Computed values

Q: What does r2SCAN+D4 give for Ag2GeIn2Se6 (Cc)?
A: The conventional cell volume is 1157 Å³ and the number of atoms in the cell is 44.

Task: estimate the PET-OMat-S (machine-learned potential) result for Ge2PbSi5 (Pmm2).
Answer: volume of the unit cell (8 atoms) 187.4 Å³

Q: What does r2SCAN+rVV10 give for Mn2O4Sr (Ama2)?
A: The unit-cell volume (28 atoms) is 323.1 Å³.

Q: What does SevenNet-l3i5 (machine-learned potential) give for MgY2S3 (P-3m1)?
A: The unit cell volume is 123.5 Å³, the number of formula units Z is 1 and the volume per atom is 20.58 Å³.

Task: estimate the r2SCAN meta-GGA result for Cu3NbSeTe3 (R3m).
Answer: volume of the conventional unit cell (hexagonal axes) 613.5 Å³ and number of atoms in the cell 24

Q: What does r2SCAN meta-GGA give for Al2CS (R-3m)?
A: The conventional cell volume (hexagonal axes, 24 atoms) is 381.1 Å³.

Q: What does r2SCAN meta-GGA give for HgPbS3Sn (P3m1)?
A: The cell volume V is 143.9 Å³, the number of atoms in the cell is 6 and the volume per atom is 23.98 Å³.

Q: What does DFT (PBEsol) give for CoNi2Si3Ti3 (P3m1)?
A: The unit cell volume is 128.0 Å³, the number of formula units Z is 1 and the volume per atom is 14.22 Å³.

Q: What does r2SCAN meta-GGA give for BrFNa2 (P4/mmm)?
A: The volume of the unit cell (Z = 1) is 82.18 Å³.

Task: estimate the SevenNet-0 (machine-learned potential) result for simple cubic bismuth.
Answer: unit cell volume (1 atom) 35.27 Å³

Q: What does optB88-vdW give for AsAu (I4/mmm)?
A: The unit cell volume is 165.7 Å³, the number of formula units Z is 4 and the volume per atom is 20.72 Å³.

Task: estimate the DFT-LDA result for IrLaNi (Imma).
Answer: unit-cell volume 201.4 Å³ and number of atoms in the cell 12

Task: estimate the r2SCAN meta-GGA result for BeN4Nb2 (I-4).
Answer: conventional cell volume (Z = 2) 181.6 Å³

Q: What does r2SCAN meta-GGA give for GaIrO4 (Cmmm)?
A: The unit cell volume is 124.6 Å³, the number of atoms in the cell is 12 and the volume per atom is 10.38 Å³.

Task: estimate the r2SCAN meta-GGA result for BBaHO2 (P21/c).
Answer: cell volume V (20 atoms) 281.0 Å³ and volume per atom 14.05 Å³

Q: What does HSE06 hybrid DFT give for Ba2O6PbTi (Amm2)?
A: The unit cell volume (20 atoms) is 289.2 Å³.